formula, symmetry, method, result
diamond cubic Si, Fd-3m, GGA-PBE, conventional cell volume (8 atoms) 163.5 Å³
Cr2O3F, Amm2, r²SCAN, conventional cell volume 118.9 Å³; number of formula units Z 2
POBr, P4/nmm, r2SCAN+D3(BJ), conventional cell volume 96.57 Å³; number of formula units Z 2
Pb2Zn2SeTe3, P-4m2, MACE-MPA-0 (machine-learned potential), conventional cell volume (8 atoms) 288.0 Å³; volume per atom 36.00 Å³